DFT results

crystal & symmetry & method & result & observed \\
\hline
CoAl12 & Im-3 & DFT-r2SCAN & shear modulus 51.7 GPa; Young's modulus 131 GPa; negative ratio of transverse to axial strain 0.27; density 3.12 g/cm^3; bulk modulus −V(∂P/∂V) 95.7 GPa; universal anisotropy index A^U 0.00 & - \\
La$_3$AsPO & P2$_1$/m, monoclinic & r2SCAN+rVV10 & shear modulus 36.9 GPa; Young's modulus 92.3 GPa; negative ratio of transverse to axial strain 0.25; density 5.49 g/cm^3; bulk modulus −V(∂P/∂V) 61.1 GPa; universal anisotropy index A^U 0.63 & - \\
Al$_4$Mo$_2$Zr & I4/mmm, tetragonal & DFT-r2SCAN & shear modulus 89.6 GPa; Young's modulus 226 GPa; negative ratio of transverse to axial strain 0.26; density 5.66 g/cm^3; bulk modulus −V(∂P/∂V) 158 GPa; universal anisotropy index A^U 0.63 & - \\
Na$_2$SeO$_4$ & Fddd, orthorhombic & DFT-r2SCAN & shear modulus 22.7 GPa; Young's modulus 58.1 GPa; negative ratio of transverse to axial strain 0.28; density 3.25 g/cm^3; bulk modulus −V(∂P/∂V) 42.5 GPa; universal anisotropy index A^U 0.82 & density 3.21 g/cm³ (290 K) \\
Al$_2$Y$_5$Te$_2$ & Cmce, orthorhombic & DFT-r2SCAN & shear modulus 34 GPa; Young's modulus 87 GPa & - \\
CoTaP & Pnma, orthorhombic & DFT-r2SCAN & shear modulus 135 GPa; Young's modulus 345 GPa; negative ratio of transverse to axial strain 0.28; density 12 g/cm^3; bulk modulus −V(∂P/∂V) 265 GPa; universal anisotropy index A^U 0.14 & - \\
Pt$_2$SrSi$_2$ & P4/nmm, tetragonal & DFT-r2SCAN & shear modulus 43.4 GPa; Young's modulus 117 GPa; negative ratio of transverse to axial strain 0.34; density 9.68 g/cm^3; bulk modulus −V(∂P/∂V) 125 GPa; universal anisotropy index A^U 1.7 & - \\
La$_2$SrO$_4$ & Pnma, orthorhombic & DFT-r2SCAN & shear modulus 43 GPa; Young's modulus 111 GPa & - \\